Calculated properties

Compound & Space group & Method & Remark & Result \\
\hline
silver lutetium telluride (AgLuTe$_2$) & P$\bar{4}$n2, #118 & r²SCAN & - & volume of the unit cell 235.0 Å³; number of formula units Z 2 \\
intermetallic WCo$_2$ & Cmcm, #63 & PBEsol & - & volume of the unit cell (12 atoms) 141.3 Å³ \\
CuBiOTe & P4/nmm & PBE & - & volume of the unit cell 160.5 Å³; number of atoms in the cell 8 \\
cesium rubidium gold iodide (CsRbAu$_2$I$_6$) & I$\bar{4}$m2, #119 & HSEsol & - & volume of the unit cell 806.2 Å³; number of formula units Z 2 \\
PtSnS$_2$Te$_2$ & P2/m, #10 & rVV10 & doubtful: it relaxed to a cell whose proportions differ from the given one's by over 8% & volume of the unit cell 156.2 Å³; number of formula units Z 1; volume per atom 26.04 Å³ \\
Ag$_2$GeTeS$_2$ & Cc, #9 & r²SCAN & - & volume of the unit cell (24 atoms) 583.7 Å³ \\
chromium silver zinc selenide (Cr$_4$AgZnSe$_8$) & F$\bar{4}$3m, #216 & PBEsol & - & volume of the unit cell (Z = 4) 1144 Å³; volume per atom 20.43 Å³ \\
TeBr$_2$ & P4$_2$/mnm, #136 & rev-vdW-DF2 & - & volume of the unit cell (6 atoms) 243.3 Å³ \\